DFT results

When CMn6 [P-31m] is calculated with MACE-MPA-0 (machine-learned potential), the C44 is 72.38 GPa, the Poisson's ratio (Voigt–Reuss–Hill average) is 0.283, the longitudinal sound speed in the polycrystalline material is 5.954 km/s, the isotropic aggregate VS is 3.275 km/s and the θD from elastic constants is 496.7 K.
When Cu4P10Sn [R3m] is calculated with r2SCAN+SOC (remark: The undoped crystal's own electrons and holes change the coefficient by 10 μV/K or more up to 10¹⁸ per cm³ at 600 K and up to 10¹⁹ at 900 K, and the second set's often at heavier doping and lower temperature too. Those values, of which some even have their sign reversed, hang on the gap, and on giving electrons and holes the same relaxation time. r2SCAN usually makes a gap too narrow. HSE06 gives these bands a gap of 1.04 eV), the intrinsic carrier concentration ni at T = 300 K is 5.6e+13 cm⁻³, the intrinsic carrier concentration ni at T = 600 K is 1e+17 cm⁻³ and the intrinsic carrier concentration ni at T = 900 K is 2e+18 cm⁻³.
When CSc6Se2 [P2_1/c] is calculated with r2SCAN, the plasma frequency is 1.49 eV, the RMS Fermi velocity is 1.39 ×10⁵ m/s, the product of resistivity and mean free path is 33.9 ×10⁻¹⁶ Ω m², the plasma frequency along the direction where it is lowest is 1.35 eV, the largest principal value of ωp is 1.60 eV and the ρ0λ along the best axis is 29.0 ×10⁻¹⁶ Ω m².
We ran rVV10 on a two-dimensional crystal of CaS5Sn2 [Pmmn] (1 monolayer) and found that its cleaving energy is 0.30 J/m^2.